r²SCAN predicts that a (10-14) slab of Al2 Si4 Y3 Zn2 (P6<sub>3</sub>/mmc, no. 194) has a work function of 3.5 eV. GGA-PBEsol gives a (100) slab of rutile-type CrO<sub>2</sub> (t<sub>film</sub> = 11.0 Å) a work function of 6.0 eV. r²SCAN predicts that a (10-14) slab of Al1 B4 Nb2 Sc1 (P6<sub>3</sub>/mmc, no. 194) has a work function of 4.0 eV. r²SCAN gives a (001) slab of Ga7 Mg1 Sr2 (P-4m2, no. 115) (Sr termination above Ga) a work function of 2.4 eV.